First-principles data

According to DFT-PBEsol, Co2CuAl2 in I4/mmm (remark: another spin order may be lower) has a magnetic moment per formula unit of 2.30 μB.
At the r²SCAN+rVV10 level, NbO2 in C2/m shows a net magnetic moment of 0.00 μB/formula unit.
According to r²SCAN+rVV10, KOs2O6 in Fd-3m (remark: in its own antiferromagnetic order) has a total magnetic moment of 0.00 μB per formula unit.
At the WC level, LaBiFe2O6 in P4/mmm (remark: another spin order may be lower) shows a magnetic moment of 5.56 μB per formula unit.
At the r²SCAN+rVV10 level, PbZrF8 in P-1 shows a net moment per formula unit of 0.00 μB.
According to r²SCAN+rVV10, BaSn2As2 in R-3m has a magnetic moment of 0.00 μB/formula unit.
According to DFT-r2SCAN, Co3Ni13 in Amm2 has a total magnetic moment of 15.11 μB per formula unit.
At the DFT-HSE06 level, K2ZnO2 in Ibam shows a magnetic moment of 0.00 μB per formula unit.
At the SOGGA level, Y2CoNi4Si3 in P-4m2 (remark: another spin order may be lower) shows a total spin moment of 2.09 μB per formula unit.
At the HSEsol level, GeTeO5 in C2/c shows a net moment of 0.00 μB/formula unit.
At the DFT-PBE level, La4Ge3 in I-43d shows a net magnetic moment of 0.00 μB per formula unit.
At the r²SCAN+rVV10 level, CeTh3C4 in P4/mmm shows a net moment of 0.00 μB/formula unit.
According to DFT-PBE, HfTcP in Pnma has a total magnetic moment per formula unit of 0.00 μB.
According to r²SCAN+U, CaCrO4 in I41/amd has a magnetic moment per formula unit of 0.00 μB.
According to r²SCAN+rVV10, AgBaO2 in Cmcm has a net moment of 0.00 μB/formula unit.
At the DFT-HSE06 level, HfSnO3 in R-3 shows a net moment of 0.00 μB per formula unit.